We ran LAK on SrBaAsBr [R3m] and found that its unit cell volume (hexagonal axes) is 444.5 Å³ and its number of atoms in the cell is 12.

We ran PET-OMat-S (machine-learned potential) on IrCo3Ta4Ge4 [Pm] and found that its unit cell volume (Z = 1) is 174.6 Å³.